Task: estimate the r2SCAN+U result for MnPtSbO6 (space group C2/c).
Answer: mean net atomic charge of Mn from Bader analysis 1.90 e, mean net atomic charge of Pt from Bader analysis 1.66 e, mean net atomic charge of Sb from Bader analysis 3.03 e and mean net atomic charge of O from Bader analysis -1.10 e

Q: What does r2SCAN+rVV10 give for tetragonal Cs2Sr2BiP (space group P4mm)?
A: The mean net atomic charge of Cs from Bader analysis is 0.68 e, the mean net atomic charge of Sr from Bader analysis is 1.34 e, the mean net atomic charge of Bi from Bader analysis is -1.96 e and the mean net atomic charge of P from Bader analysis is -2.07 e.

Q: What does r2SCAN+U+rVV10 give for triclinic Na2CeCuCl8 (space group P-1)?
A: The mean net atomic charge of Na from Bader analysis is 0.89 e, the mean net atomic charge of Ce from Bader analysis is 2.22 e, the mean net atomic charge of Cu from Bader analysis is 1.04 e and the mean net atomic charge of Cl from Bader analysis is -0.63 e.

Q: What does r2SCAN give for orthorhombic AgInGa (space group Pmmm)?
A: The mean net atomic charge of Ag from Bader analysis is -0.33 e, the mean net atomic charge of In from Bader analysis is 0.21 e and the mean net atomic charge of Ga from Bader analysis is 0.12 e.